Calculated properties

PBE predicts that HfNbO4 (Pmmn) has a unit cell volume of 133.4 Å³, a number of atoms in the cell of 12 and a volume per atom of 11.11 Å³.
MACE-MPA-0 (machine-learned potential) predicts that Rh3Sn (Fmmm, No. 69) has a unit cell volume (16 atoms) of 246.0 Å³ and a volume per atom of 15.38 Å³.
PBEsol predicts that CdZnTe2 (P3m1, No. 156) has a unit cell volume of 124.0 Å³ and a number of formula units Z of 1.
r2SCAN+D4 predicts that Ga5H9 (I4mm, No. 107) has a unit cell volume (28 atoms) of 447.3 Å³.
r2SCAN gives Ga2SeSTe (Cc) a unit cell volume of 550.3 Å³, a number of atoms in the cell of 20 and a volume per atom of 27.51 Å³.
LDA predicts that indium niobate (Cmmm, No. 65) has a unit cell volume of 145.8 Å³ and a number of atoms in the cell of 12.
SevenNet-l3i5 (machine-learned potential) gives MgZnSn2O6 (R3, No. 146) a unit cell volume (hexagonal axes) of 355.0 Å³ and a number of formula units Z of 3.
r2SCAN predicts that HfTiRu2 (Fm-3m, No. 225) has a unit cell volume of 250.7 Å³, a number of formula units Z of 4 and a volume per atom of 15.67 Å³.